Simulation summary

- niobium iron antimonide(111) surface [F-43m, cubic], Nb termination above Fe, from the bulk band edges: r2SCAN surface ionisation energy 3.54 eV
- CdGeN2 [Pna21], (010) surface, 6.9 Å film: HSE06 surface ionisation energy 6.28 eV
- MgO6W2(100) surface [Pmn2_1, orthorhombic], MgO2 termination above 2 O, from the bulk band edges: r²SCAN+U surface ionisation energy 4.51 eV
- La2Mo3O12 [C2/c], (110) surface: r2SCAN surface ionisation energy 8.29 eV
- AgBS2, (001)-oriented slab, roughly 9 angstroms thick, using the ordered phase's crystallographic axes, outermost sulfur atoms replaced by selenium: HSE06 ionisation energy 6.57 eV
- Ba3O7Ti2(250) surface [Fmm2, orthorhombic], BaO2 (out of Ba3O7Ti2) termination above BaTiO2 (out of Ba3O7Ti2), Ba2TiO5 (out of Ba3O7Ti2), Ba2Ti2O5 (out of Ba3O7Ti2) and Ba3O7Ti2, from the bulk band edges: HSE06 surface ionisation energy 5.52 eV
- Ba2Sb2Sr(010) surface [P2_1/c, monoclinic], Ba termination above Ba and Sr, from the bulk band edges: HSE06 surface ionisation energy 2.93 eV
- AsCsMg(001) surface [P4/nmm, tetragonal]: r²SCAN+rVV10 surface ionisation energy 1.52 eV
- B2BaF2O6Zn3(0001) surface [P-3, trigonal], F termination above Ba, from the bulk band edges: HSE06 surface ionisation energy 6.57 eV
- As4Cd2Sn(100) surface [Pnma, orthorhombic], As termination above Cd2SnAs, from the bulk band edges: r²SCAN+rVV10 surface ionisation energy 4.92 eV
- barium titanate(001) surface [C2/m, monoclinic], 6.0 Å slab: HSE06 surface ionisation energy 6.47 eV
- F6PbPt(01-12) surface [R-3m, rhombohedral], F termination above 2 F, from the bulk band edges: r2SCAN surface ionisation energy 8.44 eV
- La3NS3(101) surface [Pnma, orthorhombic], S (out of LaS2) termination above LaS (out of LaS2) and La, from the bulk band edges: HSE06 surface ionisation energy 5.54 eV
- AsCuSr(11-20) surface [P6_3/mmc, hexagonal], 6.3 Å slab: WC surface ionisation energy 3.39 eV
- SnGeO4 [Pmmm], (100) surface, 7.6 Å film: HSE06 surface ionisation energy 7.63 eV
- BaNb10O19Si(0001) surface [P6_3, hexagonal], half a layer of Ba termination above 3 O, from the bulk band edges: r2SCAN surface ionisation energy 4.71 eV
- AsInO6Si(10-12) surface [P-31c, trigonal]: r2SCAN surface ionisation energy 7.35 eV
- Ba3O6Y2(001) surface [I4/mmm, tetragonal], O termination above Ba, from the bulk band edges: r2SCAN surface ionisation energy 4.28 eV
- BO2TeY(120) surface [Cmc2_1, orthorhombic], Te (out of YTe) termination above O, B, Y (out of YTe) and O, from the bulk band edges: HSE06 surface ionisation energy 5.57 eV
- Cd2PbSe4Zn(010) surface [Cm, monoclinic], 4.2 Å slab: PBEsol surface ionisation energy 5.53 eV
- Sc3SbO7 [C2221], (001) surface, ending in Sc2O3 over 2 O, from the bulk band edges: r2SCAN surface ionisation energy 5.27 eV
- MgN2Ta(101) surface [I4_1/amd, tetragonal], 3.8 Å slab: HSEsol+SOC surface ionisation energy 3.65 eV
- C2PtRb2(10-10) surface [P-3m1, trigonal], Rb termination above PtC2, from the bulk band edges: HSE06 (remark: The ionisation energy lies outside the usual range, so it may be wrong) surface ionisation energy 2.14 eV
- Cu2ZnSiTe2S2 [C2], (001) surface, ending in half a plane of Zn over Te, from the bulk band edges: r2SCAN surface ionisation energy 5.05 eV